- ZrTaFe2 [P4/mmm]: r2SCAN meta-GGA volume 15 Å^3/atom